Simulation summary

With r2SCAN, we obtain for Na2HgSiO4 (I-42m) a hydrostatic piezoelectric coefficient of 0.0 pC/N, a largest piezoelectric shear coefficient of 23.3 pC/N and a largest coupling of a shear thickness vibration of 17.2 %.